[r²SCAN+U] MnP₄O₁₁ (space group P2₁/c): modulus of rigidity (G) = 26 GPa, Young's modulus E = 64 GPa
[r²SCAN+rVV10] C₅H₁₃KN₂O₉P₂ (space group P1̄): modulus of rigidity (G) = 9.9 GPa, Young's modulus E = 26.4 GPa, Poisson's ratio = 0.34, ρ_calc = 1.92 g/cc, bulk modulus = 25.7 GPa, universal elastic anisotropy (AU) = 5.2
[DFT (r2SCAN)] RuIrPd2 (space group R3m): modulus of rigidity (G) = 99.8 GPa, Young's modulus E = 265 GPa, Poisson's ratio = 0.33, ρ_calc = 14.6 g/cc, bulk modulus = 253 GPa, universal elastic anisotropy (AU) = 0.58
[DFT (r2SCAN)] HfZnGe₂ (space group P4/nmm): modulus of rigidity (G) = 69.2 GPa, Young's modulus E = 173 GPa, Poisson's ratio = 0.25, ρ_calc = 9.56 g/cc, bulk modulus = 113 GPa, universal elastic anisotropy (AU) = 0.31
[DFT (r2SCAN)] LaAgAu (space group Pmma): modulus of rigidity (G) = 16.6 GPa, Young's modulus E = 46.0 GPa, Poisson's ratio = 0.39, ρ_calc = 9.99 g/cc, bulk modulus = 62.7 GPa, universal elastic anisotropy (AU) = 0.88
[r²SCAN+U] Ba₉Ca₃La₄Fe₈O₃₀ (space group P1): modulus of rigidity (G) = 50 GPa, Young's modulus E = 128 GPa
[r²SCAN+rVV10] Cs₃Ag₂I₇ (space group I4/mmm): modulus of rigidity (G) = 5.0 GPa, Young's modulus E = 13.7 GPa, Poisson's ratio = 0.38, ρ_calc = 5.00 g/cc, bulk modulus = 19.6 GPa, universal elastic anisotropy (AU) = 6.4
[DFT (r2SCAN)] AgH3C5O3S (space group P-1): modulus of rigidity (G) = 8.8 GPa, Young's modulus E = 23.2 GPa, Poisson's ratio = 0.31, ρ_calc = 2.90 g/cc, bulk modulus = 15.2 GPa, universal elastic anisotropy (AU) = 3.9